First-principles data

With LDA, we obtain for Sb2S2Se (space group R-3m) (remark: doubtful: it relaxed to a cell whose proportions differ from the given one's by over 8%) a lowest q = 0 optical phonon frequency ν_opt (minus sign if imaginary) of 63.97 1/cm.
Calculations on Rb2CdCrCl6 (space group I4/mmm) with r2SCAN+U+rVV10 yield a net spin moment of 0.40 μB/atom.
Calculations on holes in BaSnS3 (space group Pnma) with r2SCAN + spin-orbit coupling (remark: The undoped crystal's own electrons and holes change the coefficient by 10 μV/K or more up to 10¹⁸ per cm³ at 900 K, and the second set's often at heavier doping and lower temperature too. Those values hang on the gap, and on giving electrons and holes the same relaxation time. r2SCAN usually makes a gap too narrow) yield a highest power factor normalised by the relaxation time at 300 K of 14 ×10¹⁰ W/(m K² s), a highest power factor normalised by the relaxation time at 600 K of 25 ×10¹⁰ W/(m K² s) and a highest power factor normalised by the relaxation time at 900 K of 35 ×10¹⁰ W/(m K² s).
With r2SCAN, we obtain for SrMg6Zn2 (space group P4/mmm) a formation energy per atom of -0.11 eV/atom.
With r2SCAN+U+rVV10, we obtain for MgMnBr6 (space group P-31m) a hole effective mass in the ab plane of 1.6 m_0 and a hole effective mass along the c axis of 2.6 m_0.
With r2SCAN, we obtain for Sc2HfTiRu2Co2 (space group P4mm) a net spin moment of 0.10 μB/atom.
With HSE06, we obtain for anti-bixbyite Mg3N2 a formation energy per atom of -0.78 eV/atom. As measured, it has a formation enthalpy of -461.1 kJ/mol, or -0.9558 eV/atom (298 K).
With r2SCAN, we obtain for SrPdAl3 (space group I4mm) a R at λ = 450 nm of 50 %, a R at λ = 550 nm of 65 %, a R at λ = 633 nm of 70 % and a R at λ = 650 nm of 70 %.
With r2SCAN+rVV10, we obtain for AgCuSe6 (space group C2/m) a formation energy per atom of 0.00 eV/atom.
With r2SCAN, we obtain for Pt6CuGa2 (space group P42/mnm) a mean atomic volume of 14.6 Å3/atom.
Calculations on C6H8O4 (space group P-1) with r2SCAN+rVV10 shifted to the HSE06 gap yield a long-wavelength index of refraction of 1.65, an ε_inf of 2.71, a n at 589 nm of 1.67, a Δn (long-wavelength limit) of 0.339, a birefringence value (Δn) at λ = 589 nm of 0.382 and a νd of 31.
Calculations on Li on Ga's site next to Zn on Ga's site in β-Ga2O3 (space group C2/m) with PBE0 (remark: the host may rearrange around Li_Ga–Zn_Ga(+1)) yield a donor level (+/0) above Ev of 1.50 eV.
With r2SCAN, we obtain for TmAcNpO6 (space group P-31c) a me* (DOS) of 20 m_0, a 300 K effective density of conduction-band states NC of 2.2e+21 cm^-3, a separation between the lowest conduction band and the next one of the same spin of 0.00 eV, an energy separation to the opposite-spin conduction band minimum of 0.08 eV, a valence-band density-of-states effective mass of 21 m_0 and an effective density of states for holes at T = 300 K of 2.3e+21 cm^-3.
Calculations on V2Mo8Al (space group C2/m) with r2SCAN yield an elastic modulus c44 of 99.8 GPa, an elastic modulus c55 of 103 GPa, an elastic modulus c66 of 93.8 GPa, an elastic modulus c15 of 12.4 GPa, an elastic modulus c25 of -9.4 GPa and an elastic modulus c35 of 2.0 GPa.
Calculations on SrCu7F12 (space group Immm) with r2SCAN+U yield a net spin moment of 0.15 μB/atom.
Calculations on U2N2Se (space group P-3m1) with r2SCAN yield a formation energy per atom of -1.81 eV/atom.